DFT results

| Formula | Symmetry | Functional | Result |
|---|---|---|---|
| CaC2-type strontium acetylide | - | DFT-r2SCAN | unit-cell volume (Z = 2) 114.2 Å³ |
| orthorhombic VOsLi$_{2}$O$_{6}$ | Pnn2, #34 | r²SCAN+U | volume of the unit cell 201.6 Å³; number of atoms in the cell 20; volume per atom 10.08 Å³ |
| Cu3Ni | P63/mmc | EAM (force field) | cell volume V 94.33 Å³; number of formula units Z 2 |
| chalcopyrite cadmium germanium diarsenide | - | DFT-PBEsol | cell volume (16 atoms) 399.4 Å³; volume per atom 24.96 Å³ |
| CrB-type AlZr | Cmcm, #63 | DFT-r2SCAN | cell volume 157.0 Å³; number of atoms in the cell 8 |
| Tb2RuIn | Fm-3m | DFT-r2SCAN | cell volume V 366.6 Å³; number of atoms in the cell 16 |
| LaYSc2Au4Ga4 | C2/m | PET-MAD-S 1.6 (machine-learned potential) | cell volume V 486.4 Å³; number of atoms in the cell 24; volume per atom 20.27 Å³ |
| triclinic ordered Zn$_{0.625}$Cd$_{0.375}$Te | P1, #1 | bond-order (force field) | unit cell volume 592.7 Å³; number of atoms in the cell 16 |
| orthorhombic SrAg$_{2}$SiS$_{4}$ | I222, #23 | r²SCAN+rVV10 | cell volume V (16 atoms) 345.0 Å³; volume per atom 21.56 Å³ |
| orthorhombic Cu$_{2}$CoSnS$_{4}$ (copper cobalt tin sulphide) | Fmm2, #42 | PET-OMat-S (machine-learned potential) | unit-cell volume (Z = 4) 632.5 Å³; volume per atom 19.76 Å³ |
| triclinic Al$_{4}$PdAg$_{3}$Mg$_{2}$ | P1, #1 | DFT-PBEsol | unit cell volume 168.5 Å³; number of formula units Z 1 |
| rhombohedral AlLi$_{3}$Cl$_{6}$ | R3, #146 | r²SCAN+rVV10 | conventional cell volume (hexagonal axes, Z = 3) 558.6 Å³ |
| monoclinic Bi$_{6}$AgS$_{9}$ | C2/m, #12 | r²SCAN+rVV10 | unit cell volume (32 atoms) 805.1 Å³; volume per atom 25.16 Å³ |
| cubic RhAgMg$_{2}$ | Fm$\bar{3}$m, #225 | DFT-PBEsol | unit-cell volume (Z = 4) 254.2 Å³ |
| monoclinic Fe(OH)$_{2}$ (iron dihydroxide) | P2$_{1}$, #4 | r²SCAN+U+rVV10 | unit cell volume 79.70 Å³; number of atoms in the cell 10 |
| hexagonal LaAl$_{3}$ (lanthanum trialuminide) | P6$_{3}$/mmc, #194 | PET-OMat-S (machine-learned potential) | unit cell volume (Z = 2) 199.7 Å³; volume per atom 24.96 Å³ |